Simulation summary

Within DFT-r2SCAN, NpO8P2Yb (C2) is found to have an E_form of -3.1 eV atom⁻¹.
AlNiY (P-62m) was studied in RPBE, where its E_form equals -0.6 eV atom⁻¹.
Within DFT-r2SCAN, AgGa2Pd2 (P4/mbm) is found to have an E_form of -0.5 eV atom⁻¹.
GaMg2Zr (P4/mmm) was studied in DFT-r2SCAN, where its E_form equals -0.3 eV atom⁻¹.
Within DFT-r2SCAN, La2Pd4AlSn3 (P-4m2) is found to have an E_form of -0.9 eV atom⁻¹.
Within DFT-PBEsol, Br6ITl (P-1) is found to have an E_form of -0.5 eV atom⁻¹.
Within SCAN, Be2Bi4GeSi (I-4) (remark: doubtful: it includes the strain energy of another functional's geometry) is found to have an E_form of 0.3 eV atom⁻¹.
Within r2SCAN+rVV10, Cl6Fr2KSc (Fm-3m) is found to have an E_form of -2.5 eV atom⁻¹.